Computed values

When the (100) surface plane of tetragonal Nb1 W7 [P4/mmm, No. 123] is calculated with the study of adsorption in HSE06+D4 (starting from r2SCAN's structures), the adsorption energy of CO by HSE06+D4 is -2.77 eV. We ran the study of adsorption in HSE06+D4 (starting from r2SCAN's structures) on the (001) surface plane of tetragonal Ag2 Cd1 Si1 Te4 [I$\bar{4}$2m, No. 121] and found that its adsorption energy of CO by HSE06+D4 is -0.21 eV.